- GaP, Ga vacancy defect paired with Mg at the Ga position (VGa–MgGa): HSE06 hybrid DFT (remark: Mg_Ga–v_Ga(0) can rearrange into a lower defect; Mg_Ga–v_Ga can rearrange into a lower defect; shallow levels aren't counted) highest stable charge 0 e
- α-Al2O3 (R-3c, rhombohedral), Ti at the Al position (TiAl): HSE06 hybrid DFT (remark: shallow levels aren't counted) highest stable charge 1 e, lowest stable charge -1 e
- low quartz (SiO2), H at an interstitial site paired with Hf at the Si position (H_i–Hf_Si): HSE06 hybrid DFT (remark: shallow levels aren't counted) highest stable charge 1 e, lowest stable charge -1 e
- cubic BN (F-43m, cubic), H at an interstitial site paired with C at the B position (H_i–C_B): HSE06 hybrid DFT (remark: shallow levels aren't counted) highest stable charge 2 e, lowest stable charge -2 e
- CdTe, As at the Te position paired with As at the Te position (AsTe–AsTe): HSE06 hybrid DFT (remark: shallow levels aren't counted) highest stable charge 2 e, lowest stable charge -2 e
- AlN, Al vacancy defect (VAl): HSE06 hybrid DFT (remark: v_Al can rearrange into a lower defect; shallow levels aren't counted) highest stable charge 1 e, lowest stable charge -3 e
- baddeleyite-type HfO2, W at the Hf position paired with C at the O position (WHf–CO): HSE06 hybrid DFT (remark: the host may rearrange around C_O–W_Hf(+8); C_O–W_Hf(+8) may not be converged; C_O–W_Hf can rearrange into a lower defect; shallow levels aren't counted) highest stable charge 8 e
- HfSiO4 (I41/amd), Al on Si's site next to B on Si's site: HSE06 hybrid DFT (remark: the host may rearrange around Al_Si–B_Si(+1); Al_Si–B_Si can rearrange into a lower defect; shallow levels aren't counted) highest stable charge 1 e